Computed values

Substitutional N on the C site in 15R-SiC (R3m, rhombohedral) (Wyckoff position 3a at (0, 0, 0.58), chemical potentials most favourable to the defect) was studied in r²SCAN with HSE06 band edges, where its midgap formation energy equals 0.12 eV.
Within r²SCAN with HSE06 band edges, a Ca-on-Ti antisite defect in orthorhombic CaTiO₃ (Pnma, orthorhombic) (growth conditions giving the lowest defect formation energy) (remark: further charges may be stable; By its imaginary polar vibration the perfect crystal would distort at 0 K, and these numbers are for the undistorted form) is found to have a midgap formation energy of 1.94 eV.
Within r²SCAN with HSE06 band edges, a Pd-on-Cu antisite defect in CuPdSbS₃ (P2₁2₁2₁, orthorhombic) (growth conditions giving the lowest defect formation energy) is found to have a midgap formation energy of 1.04 eV.
Within r²SCAN+rVV10 with HSE06 band edges, a vacancy on the H sublattice in PbC₁₂N₄H₁₀Br₂ (P-1, triclinic) (2i site at (0.16, 0.52, 0.84), in equilibrium with the host's decomposition products) is found to have a midgap formation energy of 1.53 eV.
Within r²SCAN with HSE06 band edges, a vacancy on the O sublattice in gamma-Ba₄Ta₂O₉ (P6₃/m, hexagonal) (6h site at (0.47, 0.05, 0.25), under the most favorable growth conditions for the defect) (remark: From another starting structure this defect rearranged the whole cell, so a lower form exists, its energies are upper limits, and its levels may be wrong) is found to have a midgap formation energy of -0.58 eV.
A Mg-on-Cd antisite defect in MgCdSe₂ (R3m, rhombohedral) (growth conditions giving the lowest defect formation energy) was studied in r²SCAN+rVV10 with HSE06 band edges, where its midgap formation energy equals 0.01 eV.
Within r²SCAN with HSE06 band edges, a Sn self-interstitial in BaGaSnH (P3m1, trigonal) (equilibrated with the crystal's decomposition phases) is found to have a midgap formation energy of 3.72 eV.
Within r²SCAN+rVV10 with HSE06 band edges, Nb on Mo's site in Mo2Se3S (P3m1) (site 1a at 0 0 0, in the growth that favours it most) is found to have a midgap formation energy of -0.33 eV.
A vacancy on the Mg sublattice in MgCdSi₂As₄ (I-4, tetragonal) (growth conditions giving the lowest defect formation energy) was studied in r²SCAN with HSE06 band edges (remark: further charges may be stable), where its midgap formation energy equals 1.25 eV.
Within r²SCAN with HSE06 band edges, substitutional Cu on the Zn site in 10H-ZnS (2b site (1/3, 2/3, 0.4), under the growth conditions most favorable for the defect) is found to have a midgap formation energy of 0.04 eV.
Within r²SCAN+rVV10 with HSE06 band edges, a vacancy on the Te sublattice in SrCa₃Te₄ (Cmmm, orthorhombic) (Wyckoff position 4i (0, 0.25, 0), at the chemical potential limit that most favours the defect) (remark: further charges may be stable) is found to have a midgap formation energy of -0.01 eV.
Within r²SCAN with HSE06 band edges, a vacancy on the Mg sublattice in stannite-type Cu₂MgSnS₄ (growth conditions giving the lowest defect formation energy) (remark: further charges may be stable) is found to have a midgap formation energy of 1.50 eV.
Within r²SCAN with HSE06 band edges, a vacancy on the Se sublattice in Sc₄SeS₅ (C2/m, monoclinic) (growth conditions giving the lowest defect formation energy) (remark: further charges may be stable) is found to have a midgap formation energy of 1.13 eV.
Cl on O's site in La2MoO6 (I41/acd) (site 16e at 0.24 0 0.25, in the growth that favours it most) was studied in r²SCAN with HSE06 band edges (remark: further charges may be stable), where its midgap formation energy equals 1.20 eV.
Within r²SCAN+rVV10 with HSE06 band edges, Mg on Ga's site in GaPoBr (P21/c) (in the growth that favours it most) (remark: further charges may be stable) is found to have a midgap formation energy of 1.53 eV.
Sr vacancy in Sr4SbAsO (I4mm) (site 4b at 0 0.5 0.16, in the growth that favours it most) was studied in r²SCAN+rVV10 with HSE06 band edges (remark: further charges may be stable), where its midgap formation energy equals 0.97 eV.
Substitutional N on the S site in PtP₂S₆ (C2, monoclinic) (4c position, (x, y, z) = (0.24, -0.0, 0.76), growth chemical potentials minimizing the defect's E_form) was studied in r²SCAN+rVV10 with HSE06 band edges (remark: further charges may be stable), where its midgap formation energy equals 3.40 eV.
Substitutional Li on the Hg site in HgInAsSe (R3m, rhombohedral) (growth conditions giving the lowest defect formation energy) was studied in r²SCAN+rVV10 with HSE06 band edges, where its midgap formation energy equals 1.06 eV.
Al on Be's site in Be2TeS (I-42d) (in the growth that favours it most) was studied in r²SCAN with HSE06 band edges, where its midgap formation energy equals 0.51 eV.
Substitutional F on the Te site in B8 MgTe (growth conditions giving the lowest defect formation energy) was studied in r²SCAN+rVV10 with HSE06 band edges, where its midgap formation energy equals 0.86 eV.
Within r²SCAN+rVV10 with HSE06 band edges, a vacancy on the S sublattice in InGaS₃ (Cmc2₁, orthorhombic) (Wyckoff position 4a at (0, 0.06, 0.71), chemical potentials most favourable to the defect) (remark: further charges may be stable) is found to have a midgap formation energy of 1.56 eV.
Within r²SCAN+rVV10 with HSE06 band edges, an Ag-on-Ca antisite defect in CaAgSbTe₃ (P2₁/m, monoclinic) (growth conditions giving the lowest defect formation energy) is found to have a midgap formation energy of -0.24 eV.
Within r²SCAN with HSE06 band edges, a S-on-Zn antisite defect in Sr₂ZnS₃ (Pnma, orthorhombic) (growth conditions giving the lowest defect formation energy) (remark: further charges may be stable) is found to have a midgap formation energy of 1.15 eV.
An In-on-Zn antisite defect in AgZnInTe₃ (Cm, monoclinic) (growth conditions giving the lowest defect formation energy) was studied in r²SCAN+rVV10 with HSE06 band edges, where its midgap formation energy equals 0.30 eV.
Sn on Sb's site in BaSbO2Cl (Cmcm) (in the growth that favours it most) was studied in r²SCAN with HSE06 band edges, where its midgap formation energy equals 0.63 eV.
Substitutional Eu on the Ag site in Ag₂BeSnSe₄ (I-42m, tetragonal) (growth conditions giving the lowest defect formation energy) was studied in r²SCAN+rVV10 with HSE06 band edges (remark: further charges may be stable), where its midgap formation energy equals 1.37 eV.
Within r²SCAN with HSE06 band edges, a vacancy on the Mg sublattice in Mg₂SnGeN₄ (Pmn2₁, orthorhombic) (equilibrated with the crystal's decomposition phases) is found to have a midgap formation energy of 5.65 eV.
Ti on Pb's site in PbTiO3 (C2/c) (in the growth that favours it most) was studied in r²SCAN with HSE06 band edges, where its midgap formation energy equals 1.30 eV.
A Cs-on-Cd antisite defect in Cs₂CdSn₃Se₈ (P2₁2₁2₁, orthorhombic) (growth conditions giving the lowest defect formation energy) was studied in r²SCAN+rVV10 with HSE06 band edges, where its midgap formation energy equals 2.25 eV.
Within r²SCAN with HSE06 band edges, S on O's site in strontianite (SrCO3) (Pnma) (site 4c at 0.1 0.25 0.59, in the growth that favours it most) (remark: further charges may be stable) is found to have a midgap formation energy of 1.11 eV.
An As-on-Al antisite defect in GaAl₃As₄ (P-43m, cubic) (growth conditions giving the lowest defect formation energy) was studied in r²SCAN with HSE06 band edges, where its midgap formation energy equals 1.48 eV.
Within r²SCAN+rVV10 with HSE06 band edges, substitutional Sr on the Ag site in YAgTe₂ (P-42₁m, tetragonal) (growth conditions giving the lowest defect formation energy) is found to have a midgap formation energy of 1.78 eV.